crystal; symmetry; theory; calculated band gap E_g [eV]
calcium zinc bismuth antimonide Ca2ZnBiSb; Cmc2_1; DFT-HSE06; 0.5